{"formula": "tetragonal AuPS4", "sg": "P42/mcm, no. 132", "xc": "PBE", "unit-cell volume [Å³]": 504.1, "number of formula units Z": 2, "volume per atom [Å³]": 42.01}
{"formula": "post-perovskite calcium metastannate", "xc": "WC", "unit-cell volume (Z = 4) [Å³]": 247.3}
{"formula": "KLiNb2O4", "sg": "P-3m1", "xc": "r2SCAN", "unit-cell volume [Å³]": 88.32, "number of formula units Z": 1}
{"formula": "Co2Pt5Ge3Si5", "sg": "R3m", "xc": "GAM", "unit-cell volume (hexagonal axes) [Å³]": 719.2, "number of formula units Z": 3, "volume per atom [Å³]": 15.98}
{"formula": "arsenopyrite-type RuSbTe", "sg": "P21/c", "xc": "r2SCAN+rVV10", "unit-cell volume [Å³]": 266.2, "number of formula units Z": 4}
{"formula": "monoclinic CaO6TaV", "sg": "Cm, no. 8", "xc": "PBEsol", "unit-cell volume [Å³]": 231.8, "number of atoms in the cell": 18, "volume per atom [Å³]": 12.88}
{"formula": "monoclinic Ba7Fe16MgN32Sr16", "sg": "Pm, no. 6", "xc": "r2SCAN", "unit-cell volume (72 atoms) [Å³]": 1346, "volume per atom [Å³]": 18.70}
{"formula": "tetragonal La2SnZn", "sg": "P4/mmm, no. 123", "xc": "r2SCAN", "unit-cell volume [Å³]": 115.7, "number of atoms in the cell": 4, "volume per atom [Å³]": 28.92}
{"formula": "monoclinic Ge2H4O2SSe", "sg": "Pc, no. 7", "xc": "r2SCAN+D3(BJ)", "unit-cell volume (Z = 2) [Å³]": 287.8}
{"formula": "orthorhombic molybdenum digermanide (MoGe2)", "sg": "Pnma, no. 62", "xc": "SevenNet-0 (machine-learned potential)", "unit-cell volume [Å³]": 193.6, "number of formula units Z": 4, "volume per atom [Å³]": 16.13}
{"formula": "trigonal AuIn2Sb3", "sg": "P-3m1, no. 164", "xc": "revPBE+D3(BJ)", "unit-cell volume (6 atoms) [Å³]": 153.5}
{"formula": "monoclinic CdO7V2Zn", "sg": "C2, no. 5", "xc": "PBE", "unit-cell volume (22 atoms) [Å³]": 297.7, "volume per atom [Å³]": 13.53}
{"formula": "SrCaCoMoO6", "sg": "P4/n", "xc": "r2SCAN", "unit-cell volume [Å³]": 237.4, "number of formula units Z": 2}
{"formula": "Tl2HgS2", "sg": "C2/m", "xc": "r2SCAN", "unit-cell volume (Z = 2) [Å³]": 301.6}
{"formula": "Hf2NS", "sg": "P4/mmm", "xc": "PBE", "unit-cell volume (Z = 1) [Å³]": 58.42}
{"formula": "trigonal Bi2MnO9Pb3", "sg": "P-3m1, no. 164", "xc": "HSE06", "unit-cell volume [Å³]": 213.7, "number of atoms in the cell": 15}
{"formula": "orthorhombic In2Ru", "sg": "Fddd, no. 70", "xc": "r2SCAN", "unit-cell volume (Z = 8) [Å³]": 439.4, "volume per atom [Å³]": 18.31}
{"formula": "rhombohedral C2OSZr4", "sg": "R-3m, no. 166", "xc": "SevenNet-l3i5 (machine-learned potential)", "unit-cell volume (hexagonal axes) [Å³]": 343.9, "number of formula units Z": 3}
{"formula": "tetragonal BiO2Y2", "sg": "I4/mmm, no. 139", "xc": "HSE06", "unit-cell volume (Z = 2) [Å³]": 201.2}
{"formula": "KF5", "sg": "Fmm2", "xc": "vdW-DF3-opt2", "unit-cell volume [Å³]": 352.3, "number of atoms in the cell": 24}
{"formula": "tetragonal zirconium(IV) fluoride (ZrF4)", "sg": "I4/mmm, no. 139", "xc": "r2SCAN+rVV10", "unit-cell volume [Å³]": 131.7, "number of formula units Z": 2, "volume per atom [Å³]": 13.17}
{"formula": "1T-platinum(IV) selenide", "sg": "P-3m1, no. 164", "xc": "vdW-DF-cx", "unit-cell volume (3 atoms) [Å³]": 60.06, "volume per atom [Å³]": 20.02}
{"formula": "Nb4CoIr3Pb4", "sg": "P-43m", "xc": "HSE06", "unit-cell volume [Å³]": 237.9, "number of formula units Z": 1, "volume per atom [Å³]": 19.83}
{"formula": "trigonal BaBi2Zn2", "sg": "P-3m1, no. 164", "xc": "PET-OMAD-S (machine-learned potential)", "unit-cell volume [Å³]": 151.6, "number of formula units Z": 1}
{"formula": "orthorhombic BaO6SnSrTi", "sg": "Pmm2, no. 25", "xc": "LDA", "unit-cell volume (Z = 1) [Å³]": 126.7}
{"formula": "Rb2NaCoH6", "sg": "P-3m1", "xc": "HSEsol", "unit-cell volume [Å³]": 161.7, "number of formula units Z": 1}
{"formula": "rhombohedral AlBiInP", "sg": "R3m, no. 160", "xc": "SevenNet-0 (machine-learned potential)", "unit-cell volume (hexagonal axes) [Å³]": 361.6, "number of atoms in the cell": 12}
{"formula": "cubic indium monophosphide", "sg": "F-43m, no. 216", "xc": "PBE", "unit-cell volume (Z = 4) [Å³]": 213.1}
{"formula": "Sr6As2PN", "sg": "P21/c", "xc": "r2SCAN+rVV10", "unit-cell volume (20 atoms) [Å³]": 595.6}
{"formula": "monoclinic Ba3O6Po", "sg": "P21/c, no. 14", "xc": "r2SCANh", "unit-cell volume (Z = 2) [Å³]": 358.8, "volume per atom [Å³]": 17.94}
{"formula": "cubic gold (Au)", "sg": "Fm-3m, no. 225", "xc": "PBE", "unit-cell volume [Å³]": 72.74, "number of atoms in the cell": 4}
{"formula": "orthorhombic Nb3V2", "sg": "Fmmm, no. 69", "xc": "PET-MAD-S 1.6 (machine-learned potential)", "unit-cell volume [Å³]": 327.7, "number of atoms in the cell": 20}